crystal	space group	method	remark	total spin moment [μB/formula unit]
Li₄NBr	No. 166	r2SCAN	-	0.00
Ni₃InPbS₂	No. 166	r2SCAN	-	0.8
NaAg₂ICl₈	No. 10	r²SCAN+rVV10	-	0.00
CaFeSi₄O₁₀	No. 130	r²SCAN+U	-	4.0
Ca₈Au₃Si₁₂	No. 65	r2SCAN	-	0.00
GdAlWO6	P-31c	HSE06	-	7.00
NiPd	No. 166	PBEsol	-	1.04
K3Mn2Si2O8	C2	PBE	-	0.00
RhCu₂	No. 189	HSE06	another spin order may be lower	0.76
In(SeO₄)(OH)	No. 2	r2SCAN	-	0.00
SrRuFeO₆	No. 162	HSE06	not the ground state	3.03
MgGaON	No. 29	r²SCANh	-	0.00